Computed values

With r²SCAN, we obtain for La$_{3}$Ni$_{4}$Si$_{2}$ (C2/m, monoclinic) an elastic constant (C46) of -5.2 GPa.